{"compound": "cubic Co5O8Zn", "space_group": "F-43m", "method": "MACE-MPA-0 (machine-learned potential)", "volume of the unit cell [Å³]": 560.7, "number of atoms in the cell": 56}
{"compound": "monoclinic O4ReW", "space_group": "P2_1", "method": "r²SCAN", "conventional cell volume [Å³]": 131.4, "number of atoms in the cell": 12}
{"compound": "ErDyMnB2", "space_group": "Pnma", "method": "GGA-PBE", "cell volume (Z = 4) [Å³]": 342.6}
{"compound": "orthorhombic BaN2Ti", "space_group": "Pbca", "method": "r2SCAN+rVV10", "cell volume [Å³]": 1075, "number of atoms in the cell": 64}
{"compound": "YB3O6", "space_group": "P-1", "method": "r2SCAN+rVV10", "conventional cell volume [Å³]": 200.2, "number of formula units Z": 2}
{"compound": "rhombohedral BaCuZn2", "space_group": "R3m", "method": "r²SCAN", "unit cell volume (hexagonal axes) [Å³]": 282.4, "number of atoms in the cell": 12}
{"compound": "Al3CoN", "space_group": "R3m", "method": "PET-OMat-S (machine-learned potential)", "unit cell volume (hexagonal axes, 15 atoms) [Å³]": 194.8}
{"compound": "tetragonal Cu4Si2Y", "space_group": "P4_2/mnm", "method": "r²SCAN", "unit cell volume (14 atoms) [Å³]": 200.9}